Within r2SCAN, tetragonal Ti₂PtZn₂ (No. 139) is found to have an ε2 at 3 eV excluding the intraband (Drude) term of 18 and an ε2 at 5 eV excluding the intraband (Drude) term of 10.
monoclinic Pd₅P (No. 12) was studied in r2SCAN, where its ε2 at 0.5 eV excluding the intraband (Drude) term equals 67, its ε2 at 0.75 eV excluding the intraband (Drude) term equals 40, its ε2 at 1 eV excluding the intraband (Drude) term equals 36, its ε2 at 1.25 eV excluding the intraband (Drude) term equals 33, its ε2 at 1.5 eV excluding the intraband (Drude) term equals 25 and its ε2 at 2 eV excluding the intraband (Drude) term equals 16.
tetragonal HfTi₂V (No. 123) was studied in r2SCAN, where its ε2 at 0.5 eV excluding the intraband (Drude) term equals 64, its ε2 at 0.75 eV excluding the intraband (Drude) term equals 49, its ε2 at 1 eV excluding the intraband (Drude) term equals 31, its ε2 at 1.25 eV excluding the intraband (Drude) term equals 22, its ε2 at 1.5 eV excluding the intraband (Drude) term equals 21 and its ε2 at 2 eV excluding the intraband (Drude) term equals 16.
hexagonal La₂Pd₆Si₃ (No. 189) was studied in r2SCAN, where its ε2 at 0.5 eV excluding the intraband (Drude) term equals 52, its ε2 at 0.75 eV excluding the intraband (Drude) term equals 42, its ε2 at 1 eV excluding the intraband (Drude) term equals 33, its ε2 at 1.25 eV excluding the intraband (Drude) term equals 27, its ε2 at 1.5 eV excluding the intraband (Drude) term equals 24 and its ε2 at 2 eV excluding the intraband (Drude) term equals 18.
BaPt2GeBi (P21/m) was studied in r2SCAN, where its ε2 at 0.5 eV excluding the intraband (Drude) term equals 48, its ε2 at 0.75 eV excluding the intraband (Drude) term equals 31, its ε2 at 1 eV excluding the intraband (Drude) term equals 27, its ε2 at 1.25 eV excluding the intraband (Drude) term equals 25, its ε2 at 1.5 eV excluding the intraband (Drude) term equals 19 and its ε2 at 2 eV excluding the intraband (Drude) term equals 16.
Within r2SCAN, tetragonal Ti₃Mo₂Pt (No. 123) is found to have an ε2 at 0.5 eV excluding the intraband (Drude) term of 117, an ε2 at 0.75 eV excluding the intraband (Drude) term of 68, an ε2 at 1 eV excluding the intraband (Drude) term of 53, an ε2 at 1.25 eV excluding the intraband (Drude) term of 41, an ε2 at 1.5 eV excluding the intraband (Drude) term of 33 and an ε2 at 2 eV excluding the intraband (Drude) term of 22.
Within r2SCAN, orthorhombic La₂AuGa₃ (No. 69) is found to have an ε2 at 0.5 eV excluding the intraband (Drude) term of 64, an ε2 at 0.75 eV excluding the intraband (Drude) term of 36, an ε2 at 1 eV excluding the intraband (Drude) term of 24, an ε2 at 1.25 eV excluding the intraband (Drude) term of 25, an ε2 at 1.5 eV excluding the intraband (Drude) term of 18 and an ε2 at 2 eV excluding the intraband (Drude) term of 13.
trigonal Rh₅Te₈ (No. 164) was studied in r2SCAN, where its ε2 at 3 eV excluding the intraband (Drude) term equals 12 and its ε2 at 5 eV excluding the intraband (Drude) term equals 7.0.
Within r2SCAN, hexagonal BaLaPt₈B₂ (No. 191) is found to have an ε2 at 0.5 eV excluding the intraband (Drude) term of 41, an ε2 at 0.75 eV excluding the intraband (Drude) term of 30, an ε2 at 1 eV excluding the intraband (Drude) term of 35, an ε2 at 1.25 eV excluding the intraband (Drude) term of 37, an ε2 at 1.5 eV excluding the intraband (Drude) term of 32 and an ε2 at 2 eV excluding the intraband (Drude) term of 23.
Within r2SCAN, PdAg2Au (P4/mmm) is found to have an ε2 at 3 eV excluding the intraband (Drude) term of 11 and an ε2 at 5 eV excluding the intraband (Drude) term of 4.4.
Within r2SCAN, orthorhombic Sr₂AuIn₃ (No. 69) is found to have an ε2 at 3 eV excluding the intraband (Drude) term of 8.9 and an ε2 at 5 eV excluding the intraband (Drude) term of 4.2.
Within r2SCAN, CrFe2Ni (Cmm2) is found to have an ε2 at 0.5 eV excluding the intraband (Drude) term of 85, an ε2 at 0.75 eV excluding the intraband (Drude) term of 62, an ε2 at 1 eV excluding the intraband (Drude) term of 47, an ε2 at 1.25 eV excluding the intraband (Drude) term of 37, an ε2 at 1.5 eV excluding the intraband (Drude) term of 33 and an ε2 at 2 eV excluding the intraband (Drude) term of 30.
Within r2SCAN, La3Ag4Sn4 (Immm) is found to have an ε2 at 0.5 eV excluding the intraband (Drude) term of 29, an ε2 at 0.75 eV excluding the intraband (Drude) term of 16, an ε2 at 1 eV excluding the intraband (Drude) term of 14, an ε2 at 1.25 eV excluding the intraband (Drude) term of 19, an ε2 at 1.5 eV excluding the intraband (Drude) term of 23 and an ε2 at 2 eV excluding the intraband (Drude) term of 19.
Within r2SCAN, orthorhombic TaPd₆Cu₅ (No. 65) is found to have an ε2 at 0.5 eV excluding the intraband (Drude) term of 52, an ε2 at 0.75 eV excluding the intraband (Drude) term of 36, an ε2 at 1 eV excluding the intraband (Drude) term of 29, an ε2 at 1.25 eV excluding the intraband (Drude) term of 39, an ε2 at 1.5 eV excluding the intraband (Drude) term of 41 and an ε2 at 2 eV excluding the intraband (Drude) term of 28.
Within r2SCAN, orthorhombic Y₃MgN (No. 47) is found to have an ε2 at 0.5 eV excluding the intraband (Drude) term of 47, an ε2 at 0.75 eV excluding the intraband (Drude) term of 29, an ε2 at 1 eV excluding the intraband (Drude) term of 24, an ε2 at 1.25 eV excluding the intraband (Drude) term of 15, an ε2 at 1.5 eV excluding the intraband (Drude) term of 13 and an ε2 at 2 eV excluding the intraband (Drude) term of 17.
monoclinic La₆Sn₂AsSe₃ (No. 12) was studied in r2SCAN+rVV10, where its ε2 at 0.5 eV excluding the intraband (Drude) term equals 6.0, its ε2 at 0.75 eV excluding the intraband (Drude) term equals 8.8, its ε2 at 1 eV excluding the intraband (Drude) term equals 12, its ε2 at 1.25 eV excluding the intraband (Drude) term equals 12, its ε2 at 1.5 eV excluding the intraband (Drude) term equals 9.9 and its ε2 at 2 eV excluding the intraband (Drude) term equals 7.3.
Rh3BiTe (Pmc21) was studied in r2SCAN, where its ε2 at 0.5 eV excluding the intraband (Drude) term equals 36, its ε2 at 0.75 eV excluding the intraband (Drude) term equals 32, its ε2 at 1 eV excluding the intraband (Drude) term equals 38, its ε2 at 1.25 eV excluding the intraband (Drude) term equals 35, its ε2 at 1.5 eV excluding the intraband (Drude) term equals 28 and its ε2 at 2 eV excluding the intraband (Drude) term equals 25.
tetragonal ordered SrZn₂Ga₀.₅Al₁.₅ (No. 115) was studied in r2SCAN, where its ε2 at 3 eV excluding the intraband (Drude) term equals 16 and its ε2 at 5 eV excluding the intraband (Drude) term equals 4.1.
tetragonal Zr₄FeCo₃ (No. 139) was studied in r2SCAN, where its ε2 at 3 eV excluding the intraband (Drude) term equals 17 and its ε2 at 5 eV excluding the intraband (Drude) term equals 12.
Within r2SCAN, monoclinic La₄CoCu (No. 11) is found to have an ε2 at 3 eV excluding the intraband (Drude) term of 10 and an ε2 at 5 eV excluding the intraband (Drude) term of 4.8.
Within r2SCAN, Rh8In (I4/mmm) is found to have an ε2 at 0.5 eV excluding the intraband (Drude) term of 232, an ε2 at 0.75 eV excluding the intraband (Drude) term of 118, an ε2 at 1 eV excluding the intraband (Drude) term of 79, an ε2 at 1.25 eV excluding the intraband (Drude) term of 63, an ε2 at 1.5 eV excluding the intraband (Drude) term of 45 and an ε2 at 2 eV excluding the intraband (Drude) term of 28.
tetragonal Ca₂Ag₃InSn₄ (No. 115) was studied in r2SCAN, where its ε2 at 3 eV excluding the intraband (Drude) term equals 17 and its ε2 at 5 eV excluding the intraband (Drude) term equals 4.3.
Within r2SCAN, tetragonal V₄Ru₅Ga (No. 123) is found to have an ε2 at 0.5 eV excluding the intraband (Drude) term of 73, an ε2 at 0.75 eV excluding the intraband (Drude) term of 44, an ε2 at 1 eV excluding the intraband (Drude) term of 30, an ε2 at 1.25 eV excluding the intraband (Drude) term of 29, an ε2 at 1.5 eV excluding the intraband (Drude) term of 39 and an ε2 at 2 eV excluding the intraband (Drude) term of 38.
orthorhombic TaVCr (No. 74) was studied in r2SCAN, where its ε2 at 0.5 eV excluding the intraband (Drude) term equals 16, its ε2 at 0.75 eV excluding the intraband (Drude) term equals 20, its ε2 at 1 eV excluding the intraband (Drude) term equals 35, its ε2 at 1.25 eV excluding the intraband (Drude) term equals 37, its ε2 at 1.5 eV excluding the intraband (Drude) term equals 37 and its ε2 at 2 eV excluding the intraband (Drude) term equals 42.
Within r2SCAN, hexagonal Sc₃Ag₃Au₂ (No. 189) is found to have an ε2 at 0.5 eV excluding the intraband (Drude) term of 81, an ε2 at 0.75 eV excluding the intraband (Drude) term of 61, an ε2 at 1 eV excluding the intraband (Drude) term of 46, an ε2 at 1.25 eV excluding the intraband (Drude) term of 22, an ε2 at 1.5 eV excluding the intraband (Drude) term of 15 and an ε2 at 2 eV excluding the intraband (Drude) term of 15.
tetragonal Pd₃Pt (No. 139) was studied in r2SCAN, where its ε2 at 3 eV excluding the intraband (Drude) term equals 11 and its ε2 at 5 eV excluding the intraband (Drude) term equals 4.4.
Within r2SCAN, ZrIn3 (I4/mmm) is found to have an ε2 at 0.5 eV excluding the intraband (Drude) term of 23, an ε2 at 0.75 eV excluding the intraband (Drude) term of 24, an ε2 at 1 eV excluding the intraband (Drude) term of 28, an ε2 at 1.25 eV excluding the intraband (Drude) term of 28, an ε2 at 1.5 eV excluding the intraband (Drude) term of 36 and an ε2 at 2 eV excluding the intraband (Drude) term of 35.
tetragonal HfPd₂Bi (No. 123) was studied in r2SCAN, where its ε2 at 3 eV excluding the intraband (Drude) term equals 17 and its ε2 at 5 eV excluding the intraband (Drude) term equals 11.
Y3Mg2Pd2CuAl (Amm2) was studied in r2SCAN, where its ε2 at 3 eV excluding the intraband (Drude) term equals 9.7 and its ε2 at 5 eV excluding the intraband (Drude) term equals 5.9.
Ca3NbPd12 (P4/mmm) was studied in r2SCAN, where its ε2 at 3 eV excluding the intraband (Drude) term equals 16 and its ε2 at 5 eV excluding the intraband (Drude) term equals 6.9.
monoclinic Ba₃Zn₄Al₂ (No. 12) was studied in r2SCAN, where its ε2 at 0.5 eV excluding the intraband (Drude) term equals 69, its ε2 at 0.75 eV excluding the intraband (Drude) term equals 39, its ε2 at 1 eV excluding the intraband (Drude) term equals 28, its ε2 at 1.25 eV excluding the intraband (Drude) term equals 25, its ε2 at 1.5 eV excluding the intraband (Drude) term equals 20 and its ε2 at 2 eV excluding the intraband (Drude) term equals 11.
Within r2SCAN, Au2Zn4Sn (P42/mnm) is found to have an ε2 at 3 eV excluding the intraband (Drude) term of 11 and an ε2 at 5 eV excluding the intraband (Drude) term of 3.4.